Computed values

According to r²SCAN+rVV10 shifted to the HSE06 gap, Tl2PuO2Cl4 (C2/m) has a refractive index extrapolated to infinite wavelength of 2.06, an ε∞ of 4.23, a RI at 589 nm of 2.21, a Δn(λ → ∞) of 0.025, a birefringence at 589 nm of 0.146 and a direct absorption onset at α = 1 μm⁻¹ of 2.23 eV.

According to r²SCAN+U+rVV10 shifted to the HSE06 gap, Rb2MnBr2Cl2 (Immm) has a refractive index extrapolated to infinite wavelength of 1.72, an ε∞ of 2.98, a RI at 589 nm of 1.75, a Δn(λ → ∞) of 0.025, a birefringence at 589 nm of 0.028 and a Vd of 37.

At the r²SCAN shifted to the HSE06 gap level, KW2O5(AsO4) (P212121) shows a refractive index extrapolated to infinite wavelength of 1.96, an ε∞ of 3.84, a RI at 589 nm of 2.02, a Δn(λ → ∞) of 0.049, a birefringence at 589 nm of 0.054 and a Vd of 22.

According to r²SCAN+U shifted to the HSE06 gap, chromium rhenium oxide (Cr2ReO6) (P42/mnm) has a refractive index extrapolated to infinite wavelength of 2.74, an ε∞ of 7.51, a RI at 589 nm of 3.04, a Δn(λ → ∞) of 0.114, a birefringence at 589 nm of 0.214 and a direct absorption onset at α = 1 μm⁻¹ of 1.86 eV.